DFT results

SevenNet-l3i5 (machine-learned potential) run on titanium cobalt silicide Ti3Co2Si3 (space group Cmcm, no. 63) finished: volume of the unit cell = 434.7 Å³, number of formula units Z = 4
DFT-r2SCAN run on yttrium iridium boride YIr2B2 (space group Fddd, no. 70) finished: volume of the unit cell = 582.6 Å³, number of formula units Z = 8, volume per atom = 14.56 Å³
DFT-PBEsol run on ilmenite-type ZnTiO3 (space group R-3) finished: volume of the unit cell (hexagonal axes, 30 atoms) = 306.6 Å³
DFT-r2SCAN run on cesium cobalt chloride Cs2CoCl4 (space group Pnma, no. 62) finished: volume of the unit cell = 935.8 Å³, number of atoms in the cell = 28, volume per atom = 33.42 Å³
DFT-PBEsol run on lithium magnesium tin selenide Li2MgSnSe4 (space group P2/m, no. 10) finished: volume of the unit cell = 163.5 Å³, number of atoms in the cell = 8
DFT-PBEsol run on B15H2La2Sr (space group I4/mmm, no. 139) finished: volume of the unit cell (Z = 4) = 816.0 Å³
LC-ωPBE run on ILiNiO6 (space group P312, no. 149) finished: volume of the unit cell (Z = 1) = 95.62 Å³
r2SCAN+rVV10 run on intermetallic PdAgTl (space group P6_3/mmc, no. 194) finished: volume of the unit cell (6 atoms) = 109.2 Å³, volume per atom = 18.20 Å³
DFT-PBE run on In2AlP3 (space group P3m1) finished: volume of the unit cell (6 atoms) = 146.4 Å³
DFT-r2SCAN run on Cu2S2Se2SiZn (space group Fmm2, no. 42) finished: volume of the unit cell = 622.2 Å³, number of formula units Z = 4
DFT-r2SCAN run on intermetallic Fe8Ga2Sn (space group C2/m, no. 12) finished: volume of the unit cell = 286.7 Å³, number of formula units Z = 2
DFT-PBEsol run on Sr2IrPt (space group R3m) finished: volume of the unit cell (hexagonal axes) = 392.4 Å³, number of formula units Z = 3, volume per atom = 32.70 Å³